Simulation summary

Crystal, Symmetry, Method, Remark, Result
tetragonal Mn2Sb, P4/nmm, MACE-MPA-0 (machine-learned potential), not the ground state, cell volume 100.0 Å³; number of formula units Z 2
hexagonal SnGaCu6, P-6m2, MACE-MPA-0 (machine-learned potential), -, cell volume (Z = 1) 108.8 Å³